formula  space group  case  theory  remark  result  expt.
fcc gadolinium trihydride  -  -  r2SCAN  -  bulk modulus 96 GPa  bulk modulus 78 GPa (fcc metal sublattice, high-pressure phase, extrapolated to zero pressure, pressure derivative fixed at 4, equation of state fit)
Ac2MnTcO6 (actinium manganese technetium oxide)  No. 225  -  r²SCAN+U  -  net magnetic moment 0.20 μB/atom  -
BaSrTh2O6 (barium strontium thorium oxide)  No. 11  compare: mixture  LDA  -  volume in LDA 16.81 Å³ per atom; formation energy in LDA -3.662 eV per atom  -
InTe  Fm-3m  -  r2SCAN  -  density 6.66 g/cm³; energy above competing phases 90 meV/atom; cohesive energy 2.72 eV/atom; states at Fermi level 0.46 per eV per atom  InTe (tetragonal, I4/mcm): density 6.29 g/cm³
AlRuO4 (aluminum ruthenium oxide)  No. 14  -  r²SCAN+rVV10  -  computed least direct gap 0.56 eV  -
D022 titanium trialuminide  -  uniaxial [001] strain of +1.6%  PET-MAD-S 1.6 (machine-learned potential)  -  energy relative to the unstrained cell 2.308 meV/atom; uniaxial stress, positive in tension 2.987 GPa  -
octalithium stannate  No. 148  -  r²SCAN+rVV10  without LO-TO splitting  highest zone-center phonon frequency 656 cm-1  -
copper gallium oxide  No. 36  at p = 7.5 GPa  PBEsol  doubtful  density of states within about 0.2 eV of the Fermi level 0.081 states/eV per atom  -
Tb2Ba3O5Cl2  No. 139  -  HSE06  4f levels left out  computed band gap 4.93 eV  -
Fe-Au compound FeAu3  No. 123  -  r²SCAN, from the Fermi surface  -  mean plasma frequency 4.26 eV  -
SrIrF7 (strontium iridium fluoride)  No. 12  -  PBE  -  volume 15.7 Å³/atom  -
Co2P  Fm-3m  no spin  r2SCAN  -  density 7.43 g/cm³; cohesive energy 4.73 eV/atom; states at Fermi level 0.445 per eV per atom  Co2P (Pnma): density 7.546 g/cm³ (x-ray)
Y-Ag-Cd compound Y2Ag2Cd  No. 139  -  PBE, from the Fermi surface  -  mean plasma frequency 2.94 eV  -
HfVWC2  R3m  -  r2SCAN  -  lowest optical phonon at the zone centre (negative if imaginary) 100.8 cm⁻¹  -
BaUMoO7  Cmcm  -  r²SCAN+rVV10  -  formation energy -2.90 eV/atom  -
Sc2CuP2  P63/mmc  -  PBE  -  formation energy -1.19 eV/atom  -